According to PBEsol, Sr2GeO4 (No. 70) has a unit-cell volume of 886.4 Å³ and a number of formula units Z of 8.